Computed values

## Mg4HgSeTe4 (space group I-4)
GGA-PBEsol results
electron effective mass: 0.15 m0

## Ga2 Mg2 S2 Se3 (space group P-3m1), freestanding sheet, number of layers: 2
HISS results
electron effective mass: 0.15 m0

## Cd1 Mg2 S2 Se2 Zn1 (space group Amm2)
AM05 results
electron effective mass: 0.18 m0

## I6 K2 Rb1 Tl3 (space group C2/m)
HSE06 hybrid DFT results
electron effective mass: 0.42 m0

## La1 Nb1 O6 Sn2 (space group R-3)
GGA-PBEsol results
electron effective mass: 0.87 m0

## Mg2 Se1 Te2 Zn1 (space group I-4m2)
r2SCAN meta-GGA results
electron effective mass: 0.18 m0

## TlMnSbI6 (space group P312)
r2SCAN+U+rVV10 results
electron effective mass: 0.72 m0

## Cs4TaSb3N8 (space group P-4)
GGA-PBEsol results
remark: doubtful
electron effective mass: 0.71 m0

## Al4 Am1 Gd3 O12 (space group Pm)
r2SCAN meta-GGA results
electron effective mass: 8.00 m0

## Cd1 Ge1 O2 (space group Cm)
rev-vdW-DF2 results
remark: doubtful: it relaxed to a cell whose proportions differ from the given one's by over 8%
electron effective mass: 0.51 m0

## NaTl3Np3S8 (space group R-3m)
r2SCAN+rVV10 results
electron effective mass: 5.60 m0

## NaMg2(SeO3)2(OH) (space group Pnma)
r2SCAN meta-GGA results
electron effective mass: 2.00 m0